Simulation summary

PdIn₂ in I4/mcm, #140 by DFT-HSE06 => unit-cell volume (12 atoms) 247.7 Å³, volume per atom 20.64 Å³
HfV₂SiC₄ in P3m1, #156 by vdW-DF3-opt1 => unit-cell volume 96.98 Å³, number of formula units Z 1
Al₃P₂As in Imm2, #44 by DFT-PBE => unit-cell volume (Z = 2) 261.2 Å³
Gd₂IrO₅ in P2₁/c, #14 by DFT-r2SCAN => unit-cell volume (Z = 4) 388.8 Å³
VSi in Pnma, #62 by MACE-MPA-0 (machine-learned potential) (remark: doubtful: it relaxed to a cell whose proportions differ from the given one's by over 8%) => unit-cell volume 101.8 Å³, number of atoms in the cell 8, volume per atom 12.72 Å³
antifluorite Mg₂Sn in Fm3̄m, #225 by DFT-PBE => unit-cell volume (12 atoms) 314.8 Å³
AlMoPt₆ in P4/mmm, #123 by PET-OMAD-S (machine-learned potential) => unit-cell volume (8 atoms) 118.1 Å³
PdAuBi₂ in P3̄m1, #164 by DFT-r2SCAN => unit-cell volume (Z = 1) 97.04 Å³
AgMg(SO₄)₂ in P2₁/c, #14 by DFT-r2SCAN => unit-cell volume (24 atoms) 300.2 Å³, volume per atom 12.51 Å³
Ca2Rh in I4/mmm by r2SCAN+rVV10 => unit-cell volume (6 atoms) 158.9 Å³, volume per atom 26.48 Å³
SrCu₃ in P6₃/mmc, #194 by PET-MAD-S 1.6 (machine-learned potential) => unit-cell volume 157.3 Å³, number of atoms in the cell 8
Li₂ZnS₂ in P4₂/nmc, #137 by DFT-r2SCAN => unit-cell volume 171.0 Å³, number of formula units Z 2, volume per atom 17.10 Å³
stibnite (Sb₂S₃) by r2SCAN+rVV10 => unit-cell volume 515.6 Å³, number of atoms in the cell 20
Li₂GaAlSe₄ in I4̄2m, #121 by MACE-MPA-0 (machine-learned potential) => unit-cell volume 378.4 Å³, number of formula units Z 2
TlBiS₂ in R3̄m, #166 by DFT-PBEsol (remark: doubtful: it relaxed to a cell whose proportions differ from the given one's by over 8%) => unit-cell volume (hexagonal axes, 12 atoms) 313.8 Å³
W₃Mo₃Pt₂ in P4̄m2, #115 by DFT-PBEsol => unit-cell volume (8 atoms) 122.0 Å³
Pt₅AgP in P4/mmm, #123 by DFT-r2SCAN => unit-cell volume (7 atoms) 108.6 Å³, volume per atom 15.51 Å³
trigonal BaSi₂ by DFT-r2SCAN => unit-cell volume 76.66 Å³, number of atoms in the cell 3
MgB4 in Pnma by DFT-PBEsol => unit-cell volume 176.6 Å³, number of atoms in the cell 20
LaEuMg in I4mm, #107 by DFT-PBE => unit-cell volume (Z = 2) 205.9 Å³
SrCa₂CuSi₂O₈ in P3̄m1, #164 by DFT-r2SCAN => unit-cell volume (14 atoms) 168.4 Å³, volume per atom 12.03 Å³
RbMnSb in P4/nmm, #129 by rev-vdW-DF2 => unit-cell volume 180.8 Å³, number of atoms in the cell 6
Hf₃Zr₂Ti₂N₇ in C2/m, #12 by MACE-MPA-0 (machine-learned potential) => unit-cell volume (Z = 2) 317.2 Å³
Ba2CdB6O12 in R-3 by DFT-r2SCAN => unit-cell volume (hexagonal axes, Z = 3) 766.7 Å³
Ga₂ScInN₄ in Pmmm, #47 by SevenNet-0 (machine-learned potential) => unit-cell volume 89.85 Å³, number of atoms in the cell 8
Ta₄V₅ in I4/mmm, #139 by DFT-PBEsol => unit-cell volume (18 atoms) 272.1 Å³, volume per atom 15.11 Å³
ZrAg in P4/mmm, #123 by DFT-PBEsol => unit-cell volume (2 atoms) 37.85 Å³
GeSc2Te4 in I-4 by DFT-r2SCAN => unit-cell volume 524.9 Å³, number of atoms in the cell 14, volume per atom 37.49 Å³
langasite-type Sr₃Ga₃TaSi₂O₁₄ by DFT-HSE06 => unit-cell volume (Z = 1) 305.0 Å³, volume per atom 13.26 Å³
Cd₂Hg₃Zn₃Se₈ in P3m1, #156 by DFT-PBEsol => unit-cell volume (16 atoms) 418.5 Å³, volume per atom 26.15 Å³
Fe₂CoNi₉ in P4/mmm, #123 by MEAM (force field) => unit-cell volume 133.8 Å³, number of formula units Z 1
MgCdSe2 in P-4m2 by r2SCAN+rVV10 => unit-cell volume 108.7 Å³, number of formula units Z 1